CaP2N4 [Cc]
functional: r²SCAN
remark: signs depend on the cell's orientation
linear electro-optic coefficient r42: -0.62 pm/V
linear electro-optic coefficient r31: 0.62 pm/V
linear electro-optic coefficient r53: -0.32 pm/V
linear electro-optic coefficient r11: 0.31 pm/V